Calculated properties

When As2Ba2ILa [P-3m1] is calculated with HSE06, the calculated energy band gap is 1.17 eV.

When Tl2CuCdBr6 (thallium copper cadmium bromide) [I4/m] is calculated with r²SCAN+rVV10, the calculated energy band gap is 0.64 eV.

We ran CAM-B3LYP+SOC on HfThCl8 (hafnium thorium chloride) [I-4m2] and found that its calculated energy band gap is 7.59 eV.

We ran HSE06 on NaBaAgGeS4 [I-4] and found that its calculated energy band gap is 2.71 eV.

We ran r2SCAN on the (110) intermetallic SrCa5Mg4 surface [P4/mmm] (8.4-Å-thick slab) and found that its calculated energy band gap is 0.00 eV.

When La3ZnN (lanthanum zinc nitride) [P4/mmm] is calculated with LDA, the calculated energy band gap is 0.00 eV.

We ran rev-vdW-DF2 on wurtzite CuH and found that its calculated energy band gap is 0.56 eV.

When KNaCdSe2 [I-4m2] is calculated with SCAN+rVV10, the calculated energy band gap is 1.43 eV.